Computed values

With r2SCAN, we obtain for antiperovskite Sm3SnC a unit cell volume (Z = 1) of 126.3 Å³. Calculations on Sb2TeSe2 (Pnma, no. 62) with r²SCAN+rVV10 yield a unit cell volume (20 atoms) of 588.4 Å³ and a volume per atom of 29.42 Å³. With PBEsol, we obtain for tetragonal KHF2 a cell volume (16 atoms) of 213.1 Å³ and a volume per atom of 13.32 Å³. Calculations on SiO2 (Ia-3d, no. 230) with r2SCAN yield a volume of the unit cell of 1040 Å³ and a number of atoms in the cell of 72.